r2SCAN predicts that MgZrAs₂ (space group R3̄m) has a formation energy of -0.98 eV/atom. r2SCAN+rVV10 predicts that BaBi₂SnS₆ (space group R3) has a formation energy of -0.80 eV/atom. Experiment gives LaSb (NaCl type, Fm-3m) a formation enthalpy of -70.8 kcal/mol. HSE06 predicts that lanthanum antimonide (LaSb) (space group P6₃/mmc) (remark: doubtful: it includes the strain energy of another functional's geometry) has a formation energy of -1.36 eV/atom. r2SCAN predicts that TlCu₂SnF₈ (space group P1̄) has a formation energy of -2.10 eV/atom. r2SCAN gives LiCa3SbO6 (space group R-3c) a formation energy of -2.66 eV/atom. PBEsol predicts that Zr₄FePdP₂ (space group Pm) has a formation energy of -0.98 eV/atom. r2SCAN gives SrNiSO₆ (space group P312) a formation energy of -1.58 eV/atom. r2SCAN+U predicts that K₃CoO₃ (space group P6₃/m) has a formation energy of -1.46 eV/atom. r2SCAN predicts that ZnSnSb2 (space group I-42d) has a formation energy of -0.11 eV/atom. r2SCAN predicts that Ti4NbRh3 (space group P4/mmm) has a formation energy of -0.62 eV/atom. r2SCAN+rVV10 gives Li₃AgTh₂Te₆ (space group C2/m) a formation energy of -1.13 eV/atom. r2SCAN+U predicts that Cr₈PaSn₈As₇O₄₈ (space group C2) has a formation energy of -1.96 eV/atom. r2SCAN predicts that BiMgIrO6 (space group P-31c) has a formation energy of -1.31 eV/atom. r2SCAN+U gives CoVAsO6 (space group P-31c) a formation energy of -1.71 eV/atom. PET-OMat-S (machine-learned potential) predicts that BaCuSb (space group P6₃/mmc) has a formation energy of -0.69 eV/atom. When SrTiO3 (Pm-3m) is measured, the formation enthalpy is -1672.4 kJ/mol (298 K). r2SCAN predicts that cubic SrTiO3 (space group Pm-3m) has a formation energy of -3.45 eV/atom.